{"formula": "Sr2NdCu2GaO7", "sg": "Ima2", "xc": "DFT (r2SCAN)", "cell volume [Å³]": 691.1, "number of formula units Z": 4, "volume per atom [Å³]": 13.29}
{"formula": "MgZnO2", "sg": "R-3m", "xc": "rigid-ion Morse (force field)", "unit-cell volume (hexagonal axes) [Å³]": 111.4, "number of formula units Z": 3}
{"formula": "Cs2CuSb", "sg": "Cmcm", "xc": "hybrid DFT (HSE06)", "unit-cell volume (Z = 4) [Å³]": 660.0}
{"formula": "CrB-type ScSi", "sg": "Cmcm", "xc": "DFT (PBE)", "volume of the unit cell (8 atoms) [Å³]": 144.7, "volume per atom [Å³]": 18.08}
{"formula": "PtCo2Ni2Al5", "sg": "Cm", "xc": "MACE-MPA-0 (machine-learned potential)", "unit cell volume [Å³]": 248.4, "number of formula units Z": 2}
{"formula": "La4PdPt3P2As2O4", "sg": "Fmm2", "xc": "MACE-MPA-0 (machine-learned potential)", "conventional cell volume [Å³]": 1151, "number of formula units Z": 4}
{"formula": "KBaMo6Te6", "sg": "P-6", "xc": "optPBE-vdW", "conventional cell volume [Å³]": 378.3, "number of formula units Z": 1}
{"formula": "K4LaCe3S8", "sg": "R-3m", "xc": "r2SCAN+rVV10", "volume of the unit cell (hexagonal axes, 48 atoms) [Å³]": 1350}
{"formula": "wurtzite ZnTe", "sg": "P63mc", "xc": "DFT (r2SCAN)", "volume of the conventional unit cell [Å³]": 113.4, "number of formula units Z": 2, "volume per atom [Å³]": 28.36}
{"formula": "Mg3CdZn2S6", "sg": "Cm", "xc": "MACE-MPA-0 (machine-learned potential)", "unit cell volume [Å³]": 544.4, "number of formula units Z": 2, "volume per atom [Å³]": 22.68}
{"formula": "MoAl", "sg": "P63/mmc", "xc": "MS-B86bl", "volume of the unit cell (4 atoms) [Å³]": 61.91, "volume per atom [Å³]": 15.48}
{"formula": "chalcopyrite Ga2AsP", "sg": "I-42d", "xc": "SOGGA", "volume of the unit cell [Å³]": 337.4, "number of formula units Z": 4}
{"formula": "K2PdC2", "sg": "P-3m1", "xc": "DFT-LDA", "conventional cell volume (5 atoms) [Å³]": 110.5}
{"formula": "YLuNi2In4", "sg": "Amm2", "xc": "hybrid DFT (HSE06)", "unit cell volume (16 atoms) [Å³]": 325.5}
{"formula": "Sc3Zr3Ru3CuPt2", "sg": "Imm2", "xc": "DFT (PBEsol)", "conventional cell volume [Å³]": 404.8, "number of atoms in the cell": 24, "volume per atom [Å³]": 16.87}
{"formula": "cubic AlAs", "xc": "DFT (r2SCAN)", "volume of the unit cell [Å³]": 182.9, "number of atoms in the cell": 8, "volume per atom [Å³]": 22.86}
{"formula": "Be3N2", "sg": "P63/mmc", "xc": "MACE-MPA-0 (machine-learned potential)", "unit-cell volume (Z = 2) [Å³]": 66.55, "volume per atom [Å³]": 6.655}
{"formula": "Hg6S2Se3Te", "sg": "P3m1", "xc": "DFT (PBEsol)", "unit cell volume [Å³]": 342.6, "number of formula units Z": 1}
{"formula": "NdMnO3", "sg": "Pnma", "xc": "hybrid DFT (HSE06)", "cell volume (Z = 4) [Å³]": 240.8, "volume per atom [Å³]": 12.04}
{"formula": "GeO2", "sg": "Pnma", "xc": "hybrid DFT (HSE06)", "unit cell volume [Å³]": 154.2, "number of formula units Z": 4}
{"formula": "HfZrInGa", "sg": "P4mm", "xc": "DFT (PBEsol)", "unit cell volume [Å³]": 77.79, "number of atoms in the cell": 4}
{"formula": "K4NiPdSe4", "sg": "C2/m", "xc": "DFT (r2SCAN)", "cell volume [Å³]": 528.0, "number of atoms in the cell": 20, "volume per atom [Å³]": 26.40}
{"formula": "KCuTe", "sg": "P63/mmc", "xc": "BEEF-vdW", "volume of the unit cell [Å³]": 183.0, "number of atoms in the cell": 6, "volume per atom [Å³]": 30.51}
{"formula": "NaAgGa2S4", "sg": "I-42m", "xc": "hybrid DFT (HSE06)", "unit cell volume (16 atoms) [Å³]": 355.7, "volume per atom [Å³]": 22.23}
{"formula": "C5H8Te3", "sg": "C2/c", "xc": "rVV10", "volume of the unit cell (Z = 4) [Å³]": 958.1}
{"formula": "MnFePdNi", "sg": "P2/m", "xc": "SevenNet-0 (machine-learned potential)", "remark": "not the ground state", "unit-cell volume [Å³]": 52.06, "number of formula units Z": 1}
{"formula": "Ca2V2Ni11Pd", "sg": "I4/mmm", "xc": "DFT (r2SCAN)", "conventional cell volume (Z = 2) [Å³]": 403.0, "volume per atom [Å³]": 12.60}
{"formula": "CoSb2-type RhP2", "xc": "DFT (r2SCAN)", "cell volume (Z = 4) [Å³]": 181.3}
{"formula": "Zr3Nb3Ga2", "sg": "Pmm2", "xc": "PET-MAD-S 1.6 (machine-learned potential)", "cell volume (8 atoms) [Å³]": 152.1}
{"formula": "In2Al2AsP3", "sg": "P-4m2", "xc": "DFT (r2SCAN)", "volume of the unit cell [Å³]": 188.7, "number of formula units Z": 1}
{"formula": "MgO", "sg": "R3m", "xc": "optB86b-vdW", "cell volume V (hexagonal axes, Z = 12) [Å³]": 288.2}
{"formula": "CoSn2", "sg": "I4/mcm", "xc": "DFT (PBEsol)", "unit-cell volume (12 atoms) [Å³]": 212.8}